DFT results

* rhombohedral BiPd6Se (space group #166): DFT (r2SCAN) unit-cell volume (hexagonal axes) 397.4 Å³, number of formula units Z 3, volume per atom 16.56 Å³
* hexagonal Sn2GaHf4N2 (space group #187): DFT (r2SCAN) conventional cell volume (9 atoms) 154.5 Å³
* rhombohedral Th4Bi2LiTe3 (space group #166): r²SCAN+rVV10 unit cell volume (hexagonal axes) 948.9 Å³, number of atoms in the cell 30
* cubic Rh2MnS4 (space group #227): r²SCAN+rVV10 cell volume V (56 atoms) 991.2 Å³, volume per atom 17.70 Å³
* orthorhombic Cr2B3 (space group #63): r²SCAN+rVV10 unit-cell volume (Z = 4) 153.7 Å³, volume per atom 7.685 Å³
* trigonal Be2TiScGe2 (space group #164): DFT (r2SCAN) unit cell volume (6 atoms) 86.28 Å³
* Tl2SnGeTe4 (space group I-42m): DFT (r2SCAN) conventional cell volume 539.7 Å³, number of formula units Z 2, volume per atom 33.73 Å³
* Ag2HgGeSe4 (space group I-4): r²SCAN+rVV10 unit cell volume (Z = 2) 418.6 Å³, volume per atom 26.16 Å³
* SiO2 (space group P6222): RPBE cell volume 126.9 Å³, number of atoms in the cell 9
* HfZr3N4 (space group C2/m): vdW-DF2 volume of the conventional unit cell 203.8 Å³, number of formula units Z 2
* rhombohedral SnNb4HfC4 (space group #160): DFT (PBEsol) unit cell volume (hexagonal axes, Z = 3) 393.9 Å³
* monoclinic Mg8Si3GeO16 (space group #6): SevenNet-l3i5 (machine-learned potential) volume of the unit cell (28 atoms) 304.2 Å³
* trigonal ZrSn3Se8 (space group #164): rVV10 unit cell volume (12 atoms) 323.7 Å³
* trigonal GaCo3Fe2 (space group #164): DFT (r2SCAN) volume of the unit cell (Z = 2) 137.0 Å³, volume per atom 11.42 Å³
* trigonal Al2GaP2Sb (space group #156): DFT (PBE) unit cell volume 143.7 Å³, number of formula units Z 1, volume per atom 23.94 Å³
* monoclinic ZnTiTe4 (space group #10): PET-OMAD-S (machine-learned potential) unit cell volume (Z = 1) 160.6 Å³